Calculated properties

SevenNet-l3i5 (machine-learned potential) gives Ti2VFe (space group No. 123) a conventional cell volume of 55.86 Å³ and a number of formula units Z of 1. r2SCAN+D3(BJ) gives Sr2SnO4 (space group No. 64) a unit cell volume of 412.0 Å³ and a number of formula units Z of 4. r2SCAN meta-GGA predicts that CaZnAsF (space group No. 166) has a unit cell volume (hexagonal axes) of 436.3 Å³ and a number of atoms in the cell of 24. r2SCAN meta-GGA gives La2Ru2Cu (space group No. 71) a volume of the conventional unit cell of 209.7 Å³, a number of atoms in the cell of 10 and a volume per atom of 20.97 Å³. r2SCAN+rVV10 predicts that Sn2MoO4 (space group No. 14) has a cell volume (56 atoms) of 868.6 Å³ and a volume per atom of 15.51 Å³. r2SCAN meta-GGA gives Ca2In9Ga (space group No. 123) a unit cell volume of 304.2 Å³ and a number of formula units Z of 1. Hartree-Fock gives CsNO2 (space group No. 44) a conventional cell volume of 224.9 Å³, a number of atoms in the cell of 8 and a volume per atom of 28.11 Å³. DFT (PBEsol) gives In3Ga3P2As4 (space group No. 156) a volume of the conventional unit cell (Z = 1) of 294.0 Å³. r2SCAN meta-GGA gives Ba4SeS3I4 (space group No. 5) a volume of the unit cell (Z = 2) of 908.8 Å³. r2SCAN+rVV10 predicts that antifluorite Li2Se (space group Fm-3m) has a unit-cell volume (12 atoms) of 211.9 Å³. r2SCAN meta-GGA predicts that BaBePH (space group No. 156) has a unit cell volume of 69.68 Å³ and a number of formula units Z of 1. DFT-LDA gives C (space group Fd-3m) a unit cell volume of 44.98 Å³ and a number of atoms in the cell of 8.